First-principles data

With HSE06, we obtain for a defect pair of a carbon-for-sulfur substitution and a niobium-for-molybdenum substitution in 2H-MoS<sub>2</sub> (P6<sub>3</sub>/mmc) a binding energy of the complex (positive if bound) for (C<sub>S</sub>–Nb<sub>Mo</sub>)′ from C<sub>S</sub><sup>×</sup> + Nb<sub>Mo</sub>′ of -0.19 eV and a binding energy of the complex (positive if bound) for (C<sub>S</sub>–Nb<sub>Mo</sub>)′′ from C<sub>S</sub>′ + Nb<sub>Mo</sub>′ of -0.74 eV. With r2SCAN, we obtain for a defect pair of a gallium-for-hafnium substitution and a magnesium-for-hafnium substitution in HfZrO<sub>4</sub> (Pc) (ordered alloy) a binding energy of the complex (positive if bound) for (Ga<sub>Hf</sub>–Mg<sub>Hf</sub>)′′′ from Ga<sub>Hf</sub>′ + Mg<sub>Hf</sub>′′ of -0.19 eV. With HSE06, we obtain for a defect pair of an oxygen-for-sulfur substitution and a hydrogen interstitial in 2H-WS<sub>2</sub> (P6<sub>3</sub>/mmc) a binding energy of the complex (positive if bound) for (O<sub>S</sub>–H<sub>i</sub>)<sup>•</sup> from O<sub>S</sub><sup>×</sup> + H<sub>i</sub><sup>•</sup> of 0.81 eV and a binding energy of the complex (positive if bound) for (O<sub>S</sub>–H<sub>i</sub>)<sup>×</sup> from O<sub>S</sub><sup>×</sup> + H<sub>i</sub><sup>×</sup> of 0.61 eV. Calculations on a defect pair of a scandium-for-gallium substitution and a fluorine interstitial in wurtzite GaN (P6<sub>3</sub>mc) with HSE06 (remark: Sc_Ga–F_i(+1) can rearrange into a lower defect; Sc_Ga–F_i can rearrange into a lower defect; the host may rearrange around Sc_Ga–F_i(+1); F_i can rearrange into a lower defect) yield a binding energy of the complex (positive if bound) for p-type limit, E<sub>F</sub> = E<sub>v</sub> of 0.46 eV. Calculations on a defect pair of a lanthanum-for-hafnium substitution and a scandium-for-hafnium substitution in ferroelectric orthorhombic HfO<sub>2</sub> with PBE0 (remark: the host may rearrange around La_Hf–Sc_Hf(+1); the host may rearrange around La_Hf(+1)) yield a binding energy of the complex (positive if bound) for (La<sub>Hf</sub>–Sc<sub>Hf</sub>)<sup>•</sup> from La<sub>Hf</sub><sup>•</sup> + Sc<sub>Hf</sub><sup>×</sup> of 1.01 eV. Calculations on a defect pair of an aluminum-for-silicon substitution and a sulfur-for-oxygen substitution in alpha-quartz SiO<sub>2</sub> (P3<sub>2</sub>21) with PBE0 yield a binding energy of the complex (positive if bound) for (Al<sub>Si</sub>–S<sub>O</sub>)<sup>••</sup> from Al<sub>Si</sub><sup>•</sup> + S<sub>O</sub><sup>•</sup> of 3.63 eV, a binding energy of the complex (positive if bound) for (Al<sub>Si</sub>–S<sub>O</sub>)<sup>•</sup> from Al<sub>Si</sub><sup>×</sup> + S<sub>O</sub><sup>•</sup> of 2.18 eV, a binding energy of the complex (positive if bound) for (Al<sub>Si</sub>–S<sub>O</sub>)<sup>×</sup> from Al<sub>Si</sub>′ + S<sub>O</sub><sup>•</sup> of 1.69 eV and a binding energy of the complex (positive if bound) for (Al<sub>Si</sub>–S<sub>O</sub>)′ from Al<sub>Si</sub>′ + S<sub>O</sub><sup>×</sup> of 0.23 eV. With PBE0, we obtain for a defect pair of a carbon-for-aluminum substitution and a titanium-for-aluminum substitution in α-Al<sub>2</sub>O<sub>3</sub> (R-3c) (remark: C_Al–Ti_Al(-4) has rearranged away from the named sites; the host may rearrange around C_Al–Ti_Al(-4); the host may rearrange around C_Al(-3)) a binding energy of the complex (positive if bound) for (C<sub>Al</sub>–Ti<sub>Al</sub>)′′′′ from C<sub>Al</sub>′′′ + Ti<sub>Al</sub>′ of 1.24 eV. With r2SCAN, we obtain for a defect pair of a beryllium-for-gallium substitution and a nitrogen-for-oxygen substitution in beta-Ga<sub>2</sub>O<sub>3</sub> (remark: the host may rearrange around Be_Ga–N_O(+3)) a binding energy of the complex (positive if bound) for (Be<sub>Ga</sub>–N<sub>O</sub>)<sup>•••</sup> from Be<sub>Ga</sub><sup>×</sup> + N<sub>O</sub><sup>•••</sup> of 1.94 eV. With HSE06, we obtain for a defect pair of a zinc-for-gallium substitution and a vacant gallium site in zinc-blende GaAs (remark: the host may rearrange around Zn_Ga–v_Ga(-1); Zn_Ga–v_Ga can rearrange into a lower defect; v_Ga can rearrange into a lower defect) a binding energy of the complex (positive if bound) for (Zn<sub>Ga</sub>–Va<sub>Ga</sub>)′ from Zn<sub>Ga</sub>′ + Va<sub>Ga</sub><sup>×</sup> of 0.13 eV. With r2SCAN, we obtain for a vacancy of Ge next to interstitial F in zinc-blende SiGe (F-43m) (an ordered alloy) (remark: v_Ge–F_i can rearrange into a lower defect; v_Ge(0) can rearrange into a lower defect; F_i can rearrange into a lower defect) a binding energy of the complex (positive if bound) for (Va<sub>Ge</sub>–F<sub>i</sub>)′ from Va<sub>Ge</sub><sup>×</sup> + F<sub>i</sub>′ of 2.64 eV. With r2SCAN, we obtain for B on Si's site next to In on Si's site in diamond cubic Si (Fd-3m) a binding energy of the complex (positive if bound) for (B<sub>Si</sub>–In<sub>Si</sub>)′′ from B<sub>Si</sub>′ + In<sub>Si</sub>′ of -0.20 eV. Calculations on a defect pair of a magnesium-for-silicon substitution and a titanium-for-silicon substitution in β-Si<sub>3</sub>N<sub>4</sub> with HSE06 (remark: some electrons of Mg_Si–Ti_Si(-3) may be the host's own) yield a binding energy of the complex (positive if bound) for n-type limit, E<sub>F</sub> = E<sub>c</sub> of -1.58 eV. With HSE06, we obtain for a defect pair of a lanthanum-for-zirconium substitution and a silicon-for-zirconium substitution in baddeleyite (ZrO<sub>2</sub>) (remark: the host may rearrange around La_Zr–Si_Zr(+2); the host may rearrange around La_Zr(+2)) a binding energy of the complex (positive if bound) for Fermi level at the host's own trapped hole's level of 0.72 eV. With r2SCAN, we obtain for a defect pair of a vacant sulfur site and a vacant sulfur site in zinc-blende ZnS (F-43m) a binding energy of the complex (positive if bound) for (Va<sub>S</sub>–Va<sub>S</sub>)<sup>••••</sup> from Va<sub>S</sub><sup>••</sup> + Va<sub>S</sub><sup>••</sup> of -1.60 eV, a binding energy of the complex (positive if bound) for (Va<sub>S</sub>–Va<sub>S</sub>)<sup>••</sup> from Va<sub>S</sub><sup>×</sup> + Va<sub>S</sub><sup>••</sup> of 0.42 eV, a binding energy of the complex (positive if bound) for (Va<sub>S</sub>–Va<sub>S</sub>)<sup>×</sup> from Va<sub>S</sub><sup>×</sup> + Va<sub>S</sub><sup>×</sup> of 0.39 eV and a binding energy of the complex (positive if bound) for (Va<sub>S</sub>–Va<sub>S</sub>)′′ from Va<sub>S</sub>′ + Va<sub>S</sub>′ of 0.78 eV. Calculations on a defect pair of a magnesium-for-gallium substitution and a vacant gallium site in zinc-blende GaP (F-43m) with r2SCAN (remark: Mg_Ga–v_Ga can rearrange into a lower defect; v_Ga can rearrange into a lower defect) yield a binding energy of the complex (positive if bound) for (Mg<sub>Ga</sub>–Va<sub>Ga</sub>)′′ from Mg<sub>Ga</sub>′ + Va<sub>Ga</sub>′ of 0.03 eV, a binding energy of the complex (positive if bound) for (Mg<sub>Ga</sub>–Va<sub>Ga</sub>)′′′ from Mg<sub>Ga</sub>′ + Va<sub>Ga</sub>′′ of -0.35 eV and a binding energy of the complex (positive if bound) for (Mg<sub>Ga</sub>–Va<sub>Ga</sub>)′′′′ from Mg<sub>Ga</sub>′ + Va<sub>Ga</sub>′′′ of -0.92 eV. Calculations on a defect pair of a gallium-for-zinc substitution and a nitrogen-for-oxygen substitution in zincite (ZnO) with r2SCAN yield a binding energy of the complex (positive if bound) for (Ga<sub>Zn</sub>–N<sub>O</sub>)<sup>•</sup> from Ga<sub>Zn</sub><sup>•</sup> + N<sub>O</sub><sup>×</sup> of 0.18 eV and a binding energy of the complex (positive if bound) for (Ga<sub>Zn</sub>–N<sub>O</sub>)<sup>×</sup> from Ga<sub>Zn</sub><sup>•</sup> + N<sub>O</sub>′ of 0.92 eV. With HSE06, we obtain for a defect pair of a fluorine-for-carbon substitution and a nitrogen-for-carbon substitution in 4H-SiC (remark: F_C–N_C(+4) may not be converged) a binding energy of the complex (positive if bound) for (F<sub>C</sub>–N<sub>C</sub>)<sup>••••</sup> from F<sub>C</sub><sup>•••</sup> + N<sub>C</sub><sup>•</sup> of -1.18 eV. Calculations on F on O's site next to Ti on Hf's site in HfSiO4 (I41/amd) with HSE06 (remark: some electrons of F_O–Ti_Hf(-4) may be the host's own; the host may rearrange around F_O(-1)) yield a binding energy of the complex (positive if bound) for (F<sub>O</sub>–Ti<sub>Hf</sub>)′′′′ from F<sub>O</sub>′ + Ti<sub>Hf</sub>′′ + e⁻ of -0.83 eV. With PBE0, we obtain for a defect pair of an yttrium-for-germanium substitution and a hydrogen interstitial in alpha-quartz GeO<sub>2</sub> (P3<sub>1</sub>21) (remark: the host may rearrange around Y_Ge–H_i(+2); Y_Ge can rearrange into a lower defect; the host may rearrange around Y_Ge(+1)) a binding energy of the complex (positive if bound) for (Y<sub>Ge</sub>–H<sub>i</sub>)<sup>••</sup> from Y<sub>Ge</sub><sup>•</sup> + H<sub>i</sub><sup>•</sup> of 0.69 eV. With HSE06, we obtain for Cd on In's site next to a vacancy of In in zinc-blende InP (F-43m) (remark: Cd_In–v_In(0) can rearrange into a lower defect; the host may rearrange around Cd_In–v_In(0); Cd_In–v_In can rearrange into a lower defect; v_In can rearrange into a lower defect) a binding energy of the complex (positive if bound) for E<sub>F</sub> = E<sub>v</sub> + E<sub>g</sub>/2 of 1.30 eV. Calculations on Ge on C's site next to Ge on C's site in C (Fd-3m) with HSE06 yield a binding energy of the complex (positive if bound) for p-type limit, E<sub>F</sub> = E<sub>v</sub> of -2.18 eV, a binding energy of the complex (positive if bound) for E<sub>F</sub> = E<sub>v</sub> + E<sub>g</sub>/2 of -2.74 eV, a binding energy of the complex (positive if bound) for n-type limit, E<sub>F</sub> = E<sub>c</sub> of -2.74 eV and a binding energy of the complex (positive if bound) for neutral defects of -2.74 eV. With HSE06, we obtain for a defect pair of a magnesium-for-boron substitution and a magnesium-for-boron substitution in hexagonal BN (remark: Mg_B–Mg_B can rearrange into a lower defect) a binding energy of the complex (positive if bound) for E<sub>F</sub> = E<sub>v</sub> + E<sub>g</sub>/2 of 0.99 eV, a binding energy of the complex (positive if bound) for n-type limit, E<sub>F</sub> = E<sub>c</sub> of 0.55 eV and a binding energy of the complex (positive if bound) for neutral defects of 2.84 eV. Calculations on a defect pair of a lithium-for-aluminum substitution and a titanium-for-aluminum substitution in 2H-AlN with r2SCAN yield a binding energy of the complex (positive if bound) for (Li<sub>Al</sub>–Ti<sub>Al</sub>)<sup>•</sup> from Li<sub>Al</sub><sup>×</sup> + Ti<sub>Al</sub><sup>•</sup> of 0.39 eV, a binding energy of the complex (positive if bound) for (Li<sub>Al</sub>–Ti<sub>Al</sub>)<sup>×</sup> from Li<sub>Al</sub>′ + Ti<sub>Al</sub><sup>•</sup> of 0.86 eV, a binding energy of the complex (positive if bound) for (Li<sub>Al</sub>–Ti<sub>Al</sub>)′ from Li<sub>Al</sub>′′ + Ti<sub>Al</sub><sup>•</sup> of 1.35 eV and a binding energy of the complex (positive if bound) for (Li<sub>Al</sub>–Ti<sub>Al</sub>)′′ from Li<sub>Al</sub>′′ + Ti<sub>Al</sub><sup>×</sup> of 0.36 eV. Calculations on a defect pair of a gallium-for-magnesium substitution and a hydrogen interstitial in periclase (MgO) with PBE0 yield a binding energy of the complex (positive if bound) for (Ga<sub>Mg</sub>–H<sub>i</sub>)<sup>••</sup> from Ga<sub>Mg</sub><sup>•</sup> + H<sub>i</sub><sup>•</sup> of -0.34 eV, a binding energy of the complex (positive if bound) for (Ga<sub>Mg</sub>–H<sub>i</sub>)<sup>×</sup> from Ga<sub>Mg</sub><sup>•</sup> + H<sub>i</sub>′ of 1.13 eV and a binding energy of the complex (positive if bound) for (Ga<sub>Mg</sub>–H<sub>i</sub>)′′ from Ga<sub>Mg</sub>′ + H<sub>i</sub>′ of 0.03 eV.